DFT results

| Formula | Space group | Functional | Result |
|---|---|---|---|
| AmOSbZn | P4/nmm, tetragonal | r2SCAN meta-GGA | formation energy -1.6 eV/atom |
| BeHgS2 | Pmn2_1, orthorhombic | HSE06 hybrid DFT | calculated min. direct gap 2.05 eV; calculated energy gap including spin-orbit interaction 1.98 eV; calculated min. direct gap (incl. SOC) 2.05 eV |